Computed values

Within GGA-PBEsol, In4Sb3As (P-43m, #215) is found to have a volume of the unit cell of 264.3 Å³ and a number of formula units Z of 1.
Ca3MgPAsI2 (Pm, #6) was studied in LDA, where its unit cell volume equals 217.4 Å³ and its number of atoms in the cell equals 8.
Within PET-MAD-S 1.6 (machine-learned potential), rhombohedral lanthanum aluminum oxide (R-3c, #167) is found to have a unit-cell volume (hexagonal axes, 30 atoms) of 324.0 Å³.
Within r²SCAN, strontium iron platinum oxide (SrFePtO6) (P312, #149) is found to have a cell volume V (Z = 1) of 119.2 Å³.
NbSiAs (P4/nmm, #129) was studied in GGA-PBEsol, where its volume of the conventional unit cell (6 atoms) equals 95.10 Å³.
Within r²SCAN, Mo2BH (I4/mcm, #140) is found to have a unit cell volume of 154.7 Å³, a number of atoms in the cell of 16 and a volume per atom of 9.670 Å³.
Within r²SCAN, scandium antimonide (Sc2Sb) (P4/nmm, #129) is found to have a unit cell volume of 139.0 Å³, a number of atoms in the cell of 6 and a volume per atom of 23.17 Å³.
Within r²SCAN, rubidium potassium sodium oxide (RbKNa2O2) (Pmma, #51) is found to have a volume of the conventional unit cell (12 atoms) of 204.1 Å³.
Within r²SCAN, LuCu2 (I4/mmm) is found to have a unit cell volume (Z = 2) of 97.62 Å³ and a volume per atom of 16.27 Å³.
Within r²SCAN, sodium aluminum telluride (NaAlTe2) (C2, #5) is found to have a volume of the conventional unit cell (16 atoms) of 735.3 Å³.
barium zinc selenide (Ba2Zn3Se) (R-3m, #166) was studied in r2SCAN+rVV10, where its cell volume (hexagonal axes) equals 548.5 Å³, its number of atoms in the cell equals 18 and its volume per atom equals 30.47 Å³.
Li4Fe3CrO8 (C2/m) was studied in r2SCAN+U, where its volume of the conventional unit cell equals 288.6 Å³ and its number of formula units Z equals 2.